Formula	Symmetry	Theory	Calculated band-gap energy [eV]
PtAuGa2	Pmc21	HSE06	0.00
Ca3Ga2P4	C2/c	G0W0 with spin-orbit coupling	2.01
CdCaSbI	#166	HSE06	1.39
PaMg2Rb3Se6	#12	HSE06	2.85